Simulation summary

Crystal; Symmetry; Case; Method; Result
Be₂Zn; #227; -; DFT (PBEsol); "lowest ω_opt(Γ) (< 0 if imaginary) 163.8 cm-1; electron-phonon coupling constant λ 0.261; conduction-electron mean free path at 300 K 17.95 nm"
MoPt2-type VPt₂; -; biaxial ε∥ = +1%, (001) plane; DFT (PBEsol); lowest ω_opt(Γ) (< 0 if imaginary) 107.2 cm-1
In₃B₂As₄Sb; #160; -; PET-MAD-S 1.6 (machine-learned potential); lowest ω_opt(Γ) (< 0 if imaginary) 23.14 cm-1
Li₂ZnSiS₂Te₂; #5; -; DFT (r2SCAN); lowest ω_opt(Γ) (< 0 if imaginary) 72.63 cm-1
Fr2TlScCl6; Fm-3m; -; PET-MAD-S 1.6+D3(BJ) (machine-learned potential); lowest ω_opt(Γ) (< 0 if imaginary) 12.70 cm-1
Te; P3221; -; rVV10; lowest ω_opt(Γ) (< 0 if imaginary) -30.04 cm-1
Y₃RuGa₃Ge₂; #189; -; DFT (PBEsol); lowest ω_opt(Γ) (< 0 if imaginary) 107.6 cm-1
TaNb7; I4/mmm; -; GFN1-xTB (tight binding); lowest ω_opt(Γ) (< 0 if imaginary) 93.38 cm-1
Hf₃MoRu₂; #123; -; MACE-MPA-0 (machine-learned potential); lowest ω_opt(Γ) (< 0 if imaginary) 66.81 cm-1
Sr2ZnO2I2; C2/m; -; DFT (PBEsol); "lowest ω_opt(Γ) (< 0 if imaginary) 53.22 cm-1; average ε∞ 4.491; average lattice thermal conductivity at 300 K 1.675 W/(m K); isotropic average of the lattice thermal conductivity tensor at 300 K in the absence of isotopic disorder 1.681 W/(m K); orientationally averaged refractive index in the long-wavelength limit 2.119"
Cs₂K₂ZnSb₂; #166; -; DFT (LDA); lowest ω_opt(Γ) (< 0 if imaginary) 24.54 cm-1
rock-salt zirconium carbide; -; -1% [111] uniaxial strain; rev-vdW-DF2; lowest ω_opt(Γ) (< 0 if imaginary) 426.2 cm-1
CuInSSe; I212121; -2.25% uniaxial strain along [001]; vdW-DF3-opt2; lowest ω_opt(Γ) (< 0 if imaginary) 55.47 cm-1
PtPd₂; #164; under biaxial strain of +3% in the (0001) plane, other dimensions fixed; DFT (PBEsol); lowest ω_opt(Γ) (< 0 if imaginary) 78.88 cm-1
Y₄VP₂Se; #10; -; MACE-MPA-0 (machine-learned potential); lowest ω_opt(Γ) (< 0 if imaginary) 54.22 cm-1
LiAgGa2S4; I-42m; -; DFT (r2SCAN); "lowest ω_opt(Γ) (< 0 if imaginary) 60.36 cm-1; average ε∞ 5.333; orientationally averaged refractive index in the long-wavelength limit 2.309"